We ran r2SCAN meta-GGA on SrAu2Ga2 [I4/mmm] and found that its unit cell volume is 215.5 Å³, its number of atoms in the cell is 10 and its volume per atom is 21.55 Å³.

When Ni6BAs2 [P-62m] is calculated with r2SCAN meta-GGA, the unit cell volume (9 atoms) is 97.56 Å³.

We ran DFT (PBEsol) on ZrPtGe [F-43m] and found that its unit cell volume is 230.7 Å³ and its number of formula units Z is 4.

When CaPb4Se3S2 [Cm] is calculated with r2SCAN meta-GGA, the unit cell volume (20 atoms) is 555.6 Å³.

We ran r2SCAN meta-GGA on BaMg4O5 [C2/m] and found that its unit cell volume (20 atoms) is 245.0 Å³.

When GaAlN2 [P3m1] is calculated with HSE06 hybrid DFT, the unit cell volume is 43.52 Å³ and the number of formula units Z is 1.

We ran r2SCAN meta-GGA on HfTaNbC3 [C2/c] and found that its unit cell volume (Z = 8) is 554.9 Å³.

We ran DFT (PBEsol) on MgPd5AlGa [Fmm2] and found that its unit cell volume (Z = 4) is 465.4 Å³.

We ran r2SCAN meta-GGA on Cu3InGa2Te6 [Cm] and found that its unit cell volume (Z = 2) is 681.6 Å³.

We ran r2SCAN meta-GGA on Zr2VSi [C2/m] and found that its unit cell volume is 2612 Å³ and its number of atoms in the cell is 144.

We ran r²SCAN+rVV10 on GaAlSbAs [R3m] and found that its unit cell volume (hexagonal axes) is 309.7 Å³, its number of atoms in the cell is 12 and its volume per atom is 25.81 Å³.

When Mo4Ag [I4/m] is calculated with DFT (PBEsol), the unit cell volume (10 atoms) is 156.4 Å³ and the volume per atom is 15.64 Å³.

When ordered InTe0.5S2.5 [P1] is calculated with r2SCAN meta-GGA, the unit cell volume is 231.8 Å³ and the number of atoms in the cell is 8.

When Nb2Si [I4/mcm] is calculated with PET-OMat-S (machine-learned potential), the unit cell volume (Z = 4) is 198.6 Å³.

We ran r2SCAN meta-GGA on Y3MnAu5 [R-3] and found that its unit cell volume (hexagonal axes, Z = 6) is 1139 Å³.

We ran r2SCAN meta-GGA on Ca2Cu [Pnma] and found that its unit cell volume is 366.6 Å³ and its number of formula units Z is 4.

When LaIn3 [Pm-3m] is calculated with DFT (PBEsol), the unit cell volume is 103.8 Å³, the number of atoms in the cell is 4 and the volume per atom is 25.94 Å³.

We ran DFT (PBEsol) on Ga2Al3P3As2 [Imm2] and found that its unit cell volume (20 atoms) is 425.1 Å³.

When RbAlF2Cl2 [P4/mmm] is calculated with r2SCAN meta-GGA, the unit cell volume is 114.6 Å³, the number of formula units Z is 1 and the volume per atom is 19.10 Å³.

We ran GAM on Be2Zn2STe3 [R3m] and found that its unit cell volume (hexagonal axes) is 594.6 Å³ and its number of formula units Z is 3.

When Sb4As2Te3 [P-3m1] is calculated with r²SCAN+rVV10, the unit cell volume is 2126 Å³ and the number of atoms in the cell is 72.

When AgAu4SbSn2 [Pmm2] is calculated with DFT (PBEsol), the unit cell volume (8 atoms) is 167.8 Å³ and the volume per atom is 20.98 Å³.

When Cu6ThO8 [Fm-3m] is calculated with r²SCAN+U, the unit cell volume is 838.2 Å³ and the number of formula units Z is 4.

We ran DFT (PBEsol) on Mg5Y [P4/mmm] and found that its unit cell volume is 142.3 Å³ and its number of formula units Z is 1.

We ran PET-OMat-S (machine-learned potential) on CdSe [Pmmn] and found that its unit cell volume (12 atoms) is 393.3 Å³.

We ran r²SCAN50 on Sr3CoC3N3 [P63/m] and found that its unit cell volume (20 atoms) is 344.2 Å³.

We ran r2SCAN meta-GGA on PdWP2 [P63/mmc] and found that its unit cell volume (8 atoms) is 120.9 Å³.

We ran r2SCAN meta-GGA on GdOs2Si2 [I4/mmm] and found that its unit cell volume is 168.6 Å³ and its number of atoms in the cell is 10.

We ran DFT (PBEsol) on PbSi7C2Ge6 [Imm2] and found that its unit cell volume (32 atoms) is 592.8 Å³.

When RhAl [P3m1] is calculated with r2SCAN meta-GGA, the unit cell volume (Z = 2) is 57.49 Å³.

When MgHf2Pd2 [P4/mbm] is calculated with r2SCAN meta-GGA, the unit cell volume is 189.4 Å³ and the number of formula units Z is 2.

We ran r²SCAN+rVV10 on Sr4SiAs4 [P-43n] and found that its unit cell volume (Z = 8) is 2055 Å³ and its volume per atom is 28.54 Å³.